Q: What does r2SCAN+rVV10 give for Ce2TlCs3S6 in C2/m?
A: The average volume per atom is 31.3 Å³/atom.